Computed values

Compound, Space group, Method, Result
orthorhombic GaAs (gallium monoarsenide), Cmc2_1, r2SCAN, volume of the conventional unit cell (Z = 4) 182.1 Å³
BaAl2SeI6, P1, r2SCAN+rVV10, volume of the conventional unit cell 415.4 Å³; number of formula units Z 1; volume per atom 41.54 Å³
monoclinic CdHg2ZnS4, Cm, Stillinger-Weber (force field), volume of the conventional unit cell 378.0 Å³; number of atoms in the cell 16
NaV11S2, P4/mmm, r2SCAN, volume of the conventional unit cell (Z = 1) 195.9 Å³
YHg, Pm-3m, PET-OMat-S (machine-learned potential), volume of the conventional unit cell (Z = 1) 51.70 Å³
trigonal Hf2PNS, P3m1, r2SCAN+rVV10, volume of the conventional unit cell (Z = 16) 1333 Å³
Tb2MgGe2, P4/mbm, r2SCAN, volume of the conventional unit cell 224.5 Å³; number of formula units Z 2
monoclinic Cu2MgF8, P2_1/c, r2SCAN, volume of the conventional unit cell 261.6 Å³; number of atoms in the cell 22
Pd2AuIn, P4/mmm, PBEsol, volume of the conventional unit cell (Z = 1) 64.96 Å³; volume per atom 16.24 Å³
hexagonal ZrW3C2, P6_3/mmc, PBEsol, volume of the conventional unit cell (Z = 2) 159.7 Å³; volume per atom 13.31 Å³
Ge2STe, P4/mmm, r2SCAN, volume of the conventional unit cell 93.59 Å³; number of formula units Z 1
tetragonal WSi2, I4/mmm, rSCAN, volume of the conventional unit cell (Z = 2) 80.35 Å³
orthorhombic Ga3AlN2As2, Fmm2, r2SCAN+D3(BJ), volume of the conventional unit cell 513.2 Å³; number of formula units Z 4; volume per atom 16.04 Å³
LiIn2H6, P321, PBEsol, volume of the conventional unit cell 103.8 Å³; number of atoms in the cell 9
triclinic Sr7Cu16VO24, P1, r2SCAN+U, volume of the conventional unit cell 620.6 Å³; number of formula units Z 1
monoclinic Li7Ag5S6, C2, r2SCAN+rVV10, volume of the conventional unit cell 612.0 Å³; number of formula units Z 2